Calculated properties

We ran r2SCAN on monoclinic Ge₂Mo₃ [#12] and found that its theoretical density is 9.52 g/cc, its signed distance to the hull of all other phases (positive above) is 93 meV per atom, its E_coh is 4.99 eV per atom and its N(E_F) is 0.54 per eV per atom. When orthorhombic CoFeO₆Sr₂ [#65] is calculated with r²SCAN+U, the width of the hyperbolic frequency range is 0.00 eV and the ⟨ε_2^inter⟩ (800–2500 nm) is 9.0. When zincblende GaSb (sheared by +6.75% between the [110] and [001] axes) is calculated with r2SCAN, the wavenumber of the lowest-lying optical phonon at the Brillouin zone centre (negative if imaginary) is 213.1 cm-1. We ran r2SCAN on triclinic CoNi₇Si₈ [#2] and found that its elastic modulus c44 is 138 GPa, its elastic modulus c55 is 134 GPa, its elastic modulus c66 is 97.1 GPa, its elastic modulus c14 is 0.1 GPa, its elastic modulus c15 is -0.3 GPa and its elastic modulus c16 is 16.8 GPa. When ZnGeO3 [Pnma] (at 300 K) is calculated with r2SCAN, the lattice thermal conductivity (κ_l) along [100] is 6.9 W/m·K, the b-axis lattice thermal conductivity is 7.1 W/m·K and the κ_L,c is 6.6 W/m·K. When orthorhombic GeSSe [#24] is calculated with r2SCAN, the V/N is 26.2 A^3/atom. When Mo_Ta⁰ in tetragonal Mo₃NbTa₂ [#123] (24-atom cell, μ_i = μ_i(pure element)) is calculated with N12, the formation enthalpy is 0.18 eV. We ran r²SCAN+rVV10 on the (100) facet of monoclinic NiPTi₂ [#11] (9.1 Å thick film) and found that its density of states N(E) averaged over approximately E_F ± 0.2 eV is 0.973 states/eV per atom. We ran r2SCAN on K7Nb(SO4)6 [R-3] and found that its formation energy is -1.97 eV per atom. We ran r²SCAN + spin-orbit coupling on orthorhombic CCr₂PZr [#63] and found that its spin part of the magnetisation is 0.13 T. When monoclinic AgAlCuGaSe₂Te₂ [#3] (superlattice, 2/2 stacking) is calculated with PET-OMat-S+D3(BJ) (machine-learned potential), the formation energy is -0.34 eV per atom. When rhombohedral AlIn₃O₆ [#148] is calculated with r2SCAN, the Frohlich constant for electrons is 1.06, the electron polaron binding energy is 81 meV, the polaron mass for electrons is 0.30 m₀, the Fröhlich polaron coupling constant for holes is 4.67 and the hole polaron stabilization energy is 376 meV.